| compound | symmetry | functional | remark | result |
|---|---|---|---|---|
| Li2HgGeTe4 | I-42m, tetragonal | r2SCAN meta-GGA | - | volume of the unit cell 499.2 Å³; number of formula units Z 2; volume per atom 31.20 Å³ |
| AgCuGa2O4 | P-6m2, hexagonal | DFT (PBEsol) | - | volume of the unit cell 91.23 Å³; number of atoms in the cell 8 |
| In5Ga3 | Fmmm, orthorhombic | r2SCAN meta-GGA | - | volume of the unit cell 744.1 Å³; number of formula units Z 4 |
| Zr2TaC3 | I4/mmm, tetragonal | DFT (PBEsol) | - | volume of the unit cell 144.9 Å³; number of formula units Z 2; volume per atom 12.08 Å³ |
| PbCuAsS3 | Pmn21, orthorhombic | HSE06 hybrid DFT | - | volume of the unit cell 564.7 Å³; number of formula units Z 4 |
| Ga2Al2P3As | Cm | DFT (PBE) | - | volume of the unit cell (16 atoms) 344.4 Å³ |
| Bi2CoFeO6 | Cm, monoclinic | r2SCAN+U | - | volume of the unit cell 267.0 Å³; number of atoms in the cell 20; volume per atom 13.35 Å³ |
| BaIn2SnO6 | R3, rhombohedral | SevenNet-l3i5 (machine-learned potential) | - | volume of the unit cell (hexagonal axes, 30 atoms) 443.5 Å³ |
| CsCl-type LaSb | Pm-3m, cubic | DFT (PBEsol) | - | volume of the unit cell 59.47 Å³; number of atoms in the cell 2 |
| Fe13Ni3 | Amm2 | r2SCAN meta-GGA | - | volume of the unit cell (32 atoms) 371.5 Å³ |
| IrPt | P4/nmm, tetragonal | TM | - | volume of the unit cell 58.32 Å³; number of atoms in the cell 4 |
| AgNb2B6 | P6/mmm, hexagonal | r2SCAN meta-GGA | - | volume of the unit cell (Z = 1) 86.30 Å³ |
| SmAu2Si2 | I4/mmm, tetragonal | r2SCAN meta-GGA | - | volume of the unit cell (Z = 2) 191.2 Å³ |
| CsCu3S2 | P-3m1, trigonal | r2SCAN meta-GGA | - | volume of the unit cell 163.7 Å³; number of formula units Z 1 |
| CuCdAlTe3 | C2221, orthorhombic | HSE06 hybrid DFT | - | volume of the unit cell 720.5 Å³; number of atoms in the cell 24 |
| Ca2Ni3Zn2 | C2/m | r2SCAN meta-GGA | - | volume of the unit cell 235.1 Å³; number of formula units Z 2 |
| TlGeSbTe3 | P3m1, trigonal | r2SCAN+rVV10 | - | volume of the unit cell (Z = 1) 185.9 Å³ |
| Ir3Cu5 | P4mm, tetragonal | DFT (PBEsol) | - | volume of the unit cell (Z = 1) 100.6 Å³ |
| Y3SnC | Pm-3m, cubic | optB88-vdW | - | volume of the unit cell (5 atoms) 117.3 Å³; volume per atom 23.45 Å³ |
| Ga2InN3 | R3, rhombohedral | r2SCAN meta-GGA | - | volume of the unit cell (hexagonal axes, 36 atoms) 459.6 Å³ |
| FrAu2CuS2 | C2/m, monoclinic | r2SCAN meta-GGA | - | volume of the unit cell (Z = 2) 361.5 Å³ |
| Pu4BiPb3 | Pm-3m, cubic | DFT (PBEsol) | not the ground state | volume of the unit cell 250.0 Å³; number of atoms in the cell 8 |
| CaSn2Te3 | Immm, orthorhombic | r2SCAN+rVV10 | - | volume of the unit cell (Z = 2) 385.1 Å³ |
| Zn4TeSeS2 | P-42m | SCAN | - | volume of the unit cell 177.3 Å³; number of formula units Z 1 |